Calculated properties

With DFT-r2SCAN, we obtain for CNbV2 (#63) an absorption cross section per unit volume of a small sphere in water from 400 to 700 nm of 9.9 μm²/μm³ and an absorption cross section per unit volume of a small sphere in water from 700 to 1350 nm of 4.0 μm²/μm³.
Calculations on t-HfO2(100) (8.9 Å thick film) with WC (remark: doubtful: it includes the strain energy of another functional's geometry) yield a specific surface energy of 1.61 J m⁻².
Calculations on Ba2LaTc2O6N (I4/mmm) with DFT-r2SCAN yield a modulus of rigidity of 68 GPa and a tensile modulus of 178 GPa.
With r2SCAN with HSE06 band edges, we obtain for Te-site N (NTe) in ordered CuAlTe0.5S1.5 (#5) (remark: further charges may be stable) a free-to-bound emission linewidth at 300 K (electron capture in charge state 0) of 0.24 eV.
With DFT-r2SCAN, we obtain for CoIr2Ni5 (#55) a plasma frequency ωp of 5.43 eV, a root mean square (RMS) electron velocity on the Fermi surface of 3.63 ×10⁵ m/s, a resistivity–mean free path product (ρλ) of 7.71 ×10⁻¹⁶ Ω m², a lowest plasma frequency ωp of 5.28 eV, a largest principal plasma frequency of 5.63 eV and a resistivity × MFP along the best axis of 6.95 ×10⁻¹⁶ Ω m².
Calculations on ordered MoAs0.5P0.5 (#31) with AM05 yield a volume of 14.9 Å³/atom.
Calculations on Cl6Na2RbV (#146) with DFT-HSE06 yield a calculated bandgap energy of 3.02 eV.
Calculations on Co5Ge3Mn(10-10) (#193) with DFT-r2SCAN yield a specific surface energy of 1.37 J m⁻².
Calculations on Cl11KTi4 (#1) with r2SCAN+U yield an electron effective mass along the a axis of 0.89 m_e.
With DFT-r2SCAN, we obtain for Ga3Ir4Y2Zr (#115) an ε2 at 3 eV excluding the intraband (Drude) term of 15 and an ε2 at 5 eV excluding the intraband (Drude) term of 8.6.
Calculations on Ag3BiCd2O6 (#12) (300 K) with DFT-r2SCAN yield a 100 × F_cubic/F_harmonic at classical thermal displacements of 19, a four-phonon share of heat-carrying phonon scattering in per cent of 26 and a wave-like tunneling share of κL in percent of 5.
Calculations on a neutral O-site vacancy (VO) (next to 2 Ti) in Ba2NbO6Ti (#123) (30-atom supercell, referenced to the pure elements) with DFT-r2SCAN yield a defect formation energy of 6.54 eV.
Calculations on Cs4La3PuS8 (R-3m) with r2SCAN+rVV10 yield an energy offset ΔE to the next same-spin valence band of 0.12 eV and a depth of the opposite-spin valence-band top below the VBM of 1.52 eV.
Calculations on CuO8V3 (#12) (ε_biax = -0.5% in the (010) plane) with SevenNet-l3i5 (machine-learned potential) yield an elastic strain energy of 0.131 meV/atom and a ⟨σ∥⟩ (tension positive) of -0.324 GPa.
With DFT-PBEsol, we obtain for AlI4Li (#82) (ε_biax = -1.5% in the (100) plane) an elastic strain energy of 0.731 meV/atom and a ⟨σ∥⟩ (tension positive) of -0.206 GPa.
Calculations on La2Pt9Y (#166) with DFT-r2SCAN yield a Pt–Pt nearest-neighbor distance of 2.69 Å, a La–Pt nearest-neighbor distance of 3.09 Å and an Y–Pt nearest-neighbor distance of 3.12 Å.
Calculations on Y-site Zr (ZrY) in C3N6Y2 (#167) with r2SCAN with HSE06 band edges yield a zero-phonon energy for hole capture at a centre of charge 0 of 3.86 eV, a relaxation energy for hole capture in charge state 0 of 0.65 eV, an average vibrational quantum for hole capture by a center of charge 0 of 105 meV, a lower bound to the Huang-Rhys S factor for hole capture at a centre in charge state 0 of 6.2, a classical nonradiative hole-trapping barrier (defect charge 0 before capture) of 3.98 eV and a PL peak position for radiative hole capture by the 0 charge state of 3.21 eV.
With DFT-HSE06, we obtain for PtSn3S8 (R-3m) a high-frequency dielectric constant of 6.80, a refraction index of 2.61, a refractive index anisotropy (Δn) of 0.679, an optical reflectivity at photon energies below Eg of 0.199 and an electronic polarizability αe of 42.5 Å³ per formula unit.
With DFT-r2SCAN, we obtain for MoN2Ti (#123) a per-atom electron population of the occupied Ti(3d) states of 2.5, a DOS-weighted average of E − EF over occupied Ti 3d states of -3.99 eV, a per-atom electron population of the occupied Mo(4d) states of 4.5, a DOS-weighted average of E − EF over occupied Mo 4d states of -4.10 eV, a per-atom electron population of the occupied N(2p) states of 4.2 and a DOS-weighted average of E − EF over occupied N 2p states of -6.03 eV.
Calculations on face-centered cubic W with EAM (force field) (remark: doubtful: the cell is unstable against strain in DFT) yield a compression modulus of 167 GPa. In the lab, W (bcc, Im-3m) shows a bulk modulus of 311 GPa (single crystal, 300 K, adiabatic).
Calculations on Sc6BiSb2Se3 (C2/m) with DFT-r2SCAN yield a Sc–Se nearest-neighbor distance of 2.75 Å, a Sc–Sb nearest-neighbor distance of 2.89 Å and a Sc–Bi nearest-neighbor distance of 2.95 Å.
With DFT-r2SCAN, we obtain for GeO3Sn (#14) a calculated minimum direct band gap of 2.362 eV.
Calculations on F6MgPt (#225) with DD-RSH-CAM with spin-orbit coupling yield a calculated bandgap energy of 8.58 eV.
With r2SCAN with spin–orbit coupling, we obtain for MnRhCu2 (P4/mmm) a Rh orbital moment for magnetization along the c axis of -0.015 μ_B.
With DFT-r2SCAN, we obtain for Au2CaO8Sr4 (#139) an electric field gradient Vzz at Sr of 4.67 ×10²¹ V/m², a ηQ(Sr) of 0.61, a magnitude of CQ(Sr) of 34.4 MHz, a highest zero-field quadrupole resonance frequency of the Sr nuclei of 5.57 MHz, an electric field gradient Vzz at Ca of -0.65 ×10²¹ V/m² and a ηQ(Ca) of 0.00.
Calculations on BGa5P6 (#25) with DFT-r2SCAN yield a lowest ω_opt(Γ) (< 0 if imaginary) of 83.14 cm-1, an isotropic average of the lattice thermal conductivity tensor at 300 K of 35.38 W m-1 K-1 and an average lattice thermal conductivity of the isotopically pure crystal at 300 K of 36.89 W m-1 K-1.
With r2SCAN+rVV10, we obtain for Cl6InRh (#5) a Rh–Cl nearest-neighbor distance of 2.34 Å and an In–Cl nearest-neighbor distance of 2.52 Å.
Calculations on PtSiY2 (#11) with PET-OMAD-S (machine-learned potential) (remark: without LO-TO splitting) yield a highest optical phonon frequency at Γ of 276 cm-1.
With r2SCAN with HSE06 band edges, we obtain for interstitial Ba (Ba_i) in Ba2N3V (#64) (remark: further charges may be stable) a transition level ε(1+/2+) measured from the VBM of 2.20 eV.
With r2SCAN+U+rVV10, we obtain for RbFeBr4 (P21/m) an energy above hull (E_hull) of 24 meV/atom and a density of 3.45 g/cc.
Calculations on BNi(110) (#141) (6.2 Å thick film) with TM yield an average DOS within approximately ±0.2 eV of the Fermi level of 0.454 states/eV per atom.
Calculations on Ga4MgYb (#187) with DFT-r2SCAN yield a highest phonon energy ħω_max of 29 meV.